compound	symmetry	case	functional	shear modulus [GPa]	Young's modulus [GPa]
CeTiO4	P21/c	-	DFT (r2SCAN)	59	158
lithium monophosphide	P21/c	-	DFT (r2SCAN)	29	70
Ti2Cd5Al2B2	P-6m2	-	DFT (r2SCAN)	30	80
Ti2NbZnAl6	Cmmm	NM calculation	DFT (r2SCAN)	84	205
calcium ferrate(IV)	Pnma	-	DFT (r2SCAN)	90	232
BaZnTl	P63/mmc	-	DFT (r2SCAN)	14	36
AgAuIn2Te4	Pbam	-	r2SCAN+rVV10	14	34
KSnBi	P63mc	-	r2SCAN+rVV10	11	29
BaSnP2S6	Pc	-	r2SCAN+rVV10	12.2	31.5
Zr2CoRu5B2	P4/mbm	-	DFT (r2SCAN)	127	326
LuCoBeSi	Cmc21	-	DFT (r2SCAN)	50	132
Zr2Sb	I4/mmm	-	DFT (PBE)	32	86
Pd2CuZn	P4/mmm	NM calculation	DFT (r2SCAN)	60	160
K2NiF4	I4/mmm	-	r2SCAN+rVV10	27	71
Cs2In3	I4/mmm	-	r2SCAN+rVV10	14	34
WMoO6	Pmc21	-	r2SCAN+rVV10	55	130